Calculated properties

aluminium nitride, Ga atom occupying an Al lattice site paired with a Ge atom occupying an Al lattice site by HSE06 -> (+/-) charge transition level above the VBM 4.77 eV, (+/-) charge transition level below the CBM 0.83 eV
Cu2CdSnS4 (Pmn21), interstitial H by r²SCAN with HSE06 band edges (remark: further charges may be stable) -> (+/-) charge transition level above the VBM 1.02 eV, (+/-) charge transition level below the CBM 0.11 eV